Simulation summary

Hf2GaYSe6 (space group P-31m)
functional: r2SCAN+rVV10
magnetic moment per formula unit: 0.00 μB

Hg6Sb4O5Br8 (space group C2/c)
functional: DFT (r2SCAN)
magnetic moment: 0.00 μB per formula unit